DFT results

Si2CGe in P3m1, #156 | PBE | unit cell volume 64.40 Å³ | number of formula units Z 1